Simulation summary

We ran PET-OMAD-S (machine-learned potential) on Ge3SnC4 [Pm, monoclinic] and found that its lowest optical phonon frequency at Γ (imaginary shown as negative) is 71.37 cm^-1.

When CdPb3Te4 [C2/m, monoclinic] is calculated with PBEsol, the lowest optical phonon frequency at Γ (imaginary shown as negative) is 43.91 cm^-1.

When MgZn2Sc2O6 [R3m] (on the lattice of MgZn2In2O6) is calculated with PBEsol, the lowest optical phonon frequency at Γ (imaginary shown as negative) is 70.50 cm^-1, the one-third of the trace of the high-frequency dielectric tensor is 4.282, the zero-frequency electronic refractive index (directional average) is 2.069 and the refractive index difference n_e − n_o is -0.046.

When alpha-Sn [Fd-3m, cubic] (biaxially strained by -0.5% in the (110) plane) is calculated with PET-OMat-S (machine-learned potential), the lowest optical phonon frequency at Γ (imaginary shown as negative) is 179.3 cm^-1.

When CaZr2Pt3 [P4/mmm] is calculated with MACE-MPA-0 (machine-learned potential), the lowest optical phonon frequency at Γ (imaginary shown as negative) is 45.61 cm^-1.

When SnGeO4 [Pmmm, orthorhombic] (+4.5% [100] uniaxial strain, lateral dimensions fixed) is calculated with HSE06, the lowest optical phonon frequency at Γ (imaginary shown as negative) is 93.36 cm^-1.

We ran PET-OMat-S (machine-learned potential) on BiGaNa [C2/m, monoclinic] and found that its lowest optical phonon frequency at Γ (imaginary shown as negative) is 39.34 cm^-1.

We ran PET-MAD-S 1.6 (machine-learned potential) on Sc2O2Se [P-3m1] and found that its lowest optical phonon frequency at Γ (imaginary shown as negative) is 140.2 cm^-1, its directionally averaged lattice thermal conductivity κ_L at room temperature is 11.06 W/(m·K), its κ_L perpendicular to c at room temperature is 11.63 W/(m·K), its κ_ph ∥ c at room temperature is 9.922 W/(m·K) and its average κ_L at room temperature (isotopically pure) is 11.43 W/(m·K).

When Mo3Ta5 [P4/mmm, tetragonal] is calculated with HSE06, the lowest optical phonon frequency at Γ (imaginary shown as negative) is -27.11 cm^-1.

When PbThNa2SeS3 [Pm, monoclinic] is calculated with HSE06, the lowest optical phonon frequency at Γ (imaginary shown as negative) is 35.26 cm^-1.

We ran PET-OMat-S (machine-learned potential) on Ag2AsS3 [Imm2, orthorhombic] (biaxially strained by -3% in the (100) plane) and found that its lowest optical phonon frequency at Γ (imaginary shown as negative) is 41.08 cm^-1.

When Hf3TaC4 [Pm-3m, cubic] is calculated with PBEsol, the lowest optical phonon frequency at Γ (imaginary shown as negative) is 153.2 cm^-1, the electron-phonon interaction constant lambda is 0.380 and the electronic MFP λ_e (T = 300 K) is 10.46 nm.

When Al3Cu2Nb [P4/mmm, tetragonal] is calculated with PBEsol, the lowest optical phonon frequency at Γ (imaginary shown as negative) is 106.5 cm^-1.

When MgCd3S2Se2 [R3m] is calculated with r2SCAN, the lowest optical phonon frequency at Γ (imaginary shown as negative) is 50.83 cm^-1.

When Sn2O3 [C2/m, monoclinic] is calculated with r2SCAN+D3(BJ), the lowest optical phonon frequency at Γ (imaginary shown as negative) is 64.80 cm^-1.

When TiNb2Zr3N6 [P3m1, trigonal] is calculated with MACE-MPA-0 (machine-learned potential), the lowest optical phonon frequency at Γ (imaginary shown as negative) is 80.71 cm^-1.

We ran PBEsol on Co6Hf2B [Fm-3m, cubic] and found that its lowest optical phonon frequency at Γ (imaginary shown as negative) is 95.18 cm^-1.

When InAgAuMg [F-43m, cubic] is calculated with HSE06, the lowest optical phonon frequency at Γ (imaginary shown as negative) is 72.34 cm^-1.

We ran AM05 on MgGeN2 [P3m1, trigonal] and found that its lowest optical phonon frequency at Γ (imaginary shown as negative) is 155.6 cm^-1.

When Ag2LaSrSb2 [P-3m1, trigonal] is calculated with HSE06, the lowest optical phonon frequency at Γ (imaginary shown as negative) is 59.54 cm^-1.

We ran HSE06 on CTi2 [P-3m1, trigonal] and found that its lowest optical phonon frequency at Γ (imaginary shown as negative) is 266.6 cm^-1.

We ran PBEsol on VHf3CN3 [I4mm, tetragonal] (remark: not the ground state) and found that its lowest optical phonon frequency at Γ (imaginary shown as negative) is 148.5 cm^-1.

We ran LDA on NaCl-type ZnSe (under biaxial strain of +3% in the (001) plane, other dimensions fixed) and found that its lowest optical phonon frequency at Γ (imaginary shown as negative) is -44.04 cm^-1.

When Nb2PbO6 [C2/m, monoclinic] is calculated with MACE-MPA-0 (machine-learned potential), the lowest optical phonon frequency at Γ (imaginary shown as negative) is 50.76 cm^-1.